Computed values

Crystal & Space group & Functional & Density of states at the Fermi energy including spin-orbit interaction [per eV per atom] \\
\hline
Te$_{2}$Se & Cmcm & r2SCAN+rVV10 & 0.60 \\